With r2SCAN, we obtain for orthorhombic Ba₂SiO₄ (space group Pnma) a magnetization M of 0.00 Bohr magnetons per atom. Calculations on potassium bismuth fluoride (KBiF₆) (space group Ia3̄) with HSE06 yield an electronic contribution to the dielectric constant of 2.03, a refractive index (RI) of 1.43, a linear birefringence of 0.000, a normal-incidence reflectance below the band gap of 0.031 and an α_e of 8.40 Å³ per formula unit. With r2SCAN, we obtain for ThSi2-type GdSi₂ a logarithmic derivative of the magnetic moment with respect to volume of 0.02 and a bulk modulus of 87.5 GPa. Calculations on cesium rubidium calcium chloride (CsRbCaCl₄) (space group I4mm) (-1.2% biaxial strain in the (001) plane) with r2SCANh+SOC yield a computed lowest direct band-gap energy E_dir of 6.474 eV. With PBEsol, we obtain for MnFeAl (space group P4/nmm) a B_0 of 179 GPa. With r2SCAN, we obtain for TiNb₃ intermetallic (space group Fm3̄m) a mean atomic spin moment of titanium including its induced spin density of 0.80 Bohr magnetons. With HSE06, we obtain for a Cu vacancy in barium copper sulfide (BaCu₄S₃) (space group Cmcm) (site 8f at 0 0.09 0.52) (remark: The perfect crystal gains by a distortion that a defect or a carrier set off in another calculation, so it is probably unstable at 0 K, and these numbers are for the undistorted form) an acceptor level (0/-1) above E_v of 0.01 eV and an acceptor level (0/-1) below E_c of 0.87 eV. With r2SCAN, we obtain for NiPd₁₄Pt intermetallic (space group Amm2) an electronic density of states at the Fermi level N(E_F) of 1.16 per eV per atom. Calculations on amorphous Sn39In22Zn22Al17 oxide with r2SCAN+rVV10 (remark: a learned potential made the glass; this method failed its lab check; its conductivities tend to be low) yield a diffuson thermal conductivity (Allen-Feldman) at 300 K of 0.775 W/m·K and a thermal diffusivity κ/(ρc) at 300 K of 0.311 mm²/s. With r2SCAN+rVV10, we obtain for K₂ZrBr₄Cl₂ (space group C2/m) an electric field gradient V_zz at Cl of 4.03 ×10²¹ V/m², an asymmetry parameter of the electric field gradient at Cl of 0.24, a Cl quadrupolar coupling constant C_Q (absolute value) of 7.96 MHz and a frequency of the uppermost Cl NQR line of 4.02 MHz. Calculations on 2H-AuAlO₂ with r2SCAN (remark: without LO-TO splitting) yield a highest Γ-point phonon frequency of 797 cm-1. With HSE06, we obtain for an Al-for-Y substitution neighboring a F-for-O substitution in C-type Y₂O₃ a binding energy E_b (positive means attraction) for Fermi level at the host's own trapped hole's level of -0.20 eV, a binding energy E_b (positive means attraction) for E_F = E_v + E_g/2 of 0.52 eV, a binding energy E_b (positive means attraction) for n-type limit, E_F = E_c of 0.32 eV and a binding energy E_b (positive means attraction) for neutral pair from neutral constituents of 0.61 eV. With PBEsol, we obtain for strontium calcium oxide (Sr₂CaO₃) (space group P3̄m1) (-0.5% biaxial strain in the (0001) plane) a lowest zone-centre optic mode frequency (negative when imaginary) of 99.92 cm-1, an average lattice thermal conductivity at 300 K of 7.595 W/m·K, an in-plane (⊥ c) lattice thermal conductivity at 300 K of 7.673 W/m·K, a c-axis κ_lat at 300 K of 7.439 W/m·K and a mean phonon thermal conductivity κ_ph at 300 K, excluding phonon-isotope scattering of 7.622 W/m·K. With r2SCAN, we obtain for TiPd₅In₂ intermetallic (space group I4/mmm) a R(450 nm) of 63 %, a R(550 nm) of 68 %, a R(633 nm) of 63 % and a R(650 nm) of 62 %. With r2SCAN, we obtain for MgAl₂O₄ spinel (+1.5% uniaxial strain along [111]) a median optical excitation energy of 13.80 eV, an E(ε) − E(0) of 2.318 meV atom⁻¹ and a σ (uniaxial, tension positive) of 5.559 GPa. With r2SCAN, we obtain for CuMg₄Zn₄Be₆AlTe₁₆ (space group I4̄) a cell volume per atom of 27.3 Å3/atom.